Computed values

| Formula | Space group | System | Theory | Remark | Static dielectric constant ε_0 |
|---|---|---|---|---|---|
| K2GaF5 | No. 123 | in the unit cell of K2AlF5 | GGA-PBEsol | - | 6.0 |
| MgNiCoF6 | No. 163 | - | r²SCAN+U and HSE06 | - | 5.4 |
| Be6CdHgTe8 | F-43m | - | GGA-PBEsol | doubtful | 10.6 |
| Be2ZnCdSe4 | No. 82 | - | r²SCAN | - | 9.1 |
| In5S5Cl | No. 11 | - | r²SCAN | - | 26.9 |
| HgCd2Te3 | Cc | - | r²SCAN and r²SCAN+rVV10 | - | 13.8 |
| Y3CuGeS7 | No. 173 | - | r²SCAN | - | 15.2 |
| ordered Ga0.25Al0.75N | No. 6 | - | r²SCAN | - | 8.6 |
| Lu2Sn2O7 | Fd-3m | - | r²SCAN | - | 20.9 |
| Sr2MgTeO6 | No. 12 | - | r²SCAN | - | 14.4 |
| LuHgF5 | No. 15 | - | PBE0 | - | 12.6 |
| Ba8SrB6N12 | No. 221 | - | r²SCAN | has imaginary modes | 17.1 |